Simulation summary

the CoRhHfSc (110) surface (F-43m, no. 216) (d_slab = 8.9 Å) was studied in r2SCAN meta-GGA, where its mean nearest-neighbor separation equals 2.671 Å, its slab thickness d between the centres of the outermost atoms equals 7.037 Å and its min. internuclear distance equals 2.606 Å.